Computed values

crystal & space group & method & result \\
\hline
YPtSi & I4$_1$md & r²SCAN & d$_{NN}$(Pt–Si) 2.37 Å; d$_{NN}$(Y–Pt) 3.11 Å \\
Li$_2$Ti$_2$(PO$_4$)$_3$ & Pbcn & r²SCAN+U & d$_{NN}$(P–O) 1.52 Å; d$_{NN}$(Li–O) 1.91 Å; d$_{NN}$(Ti–O) 1.92 Å \\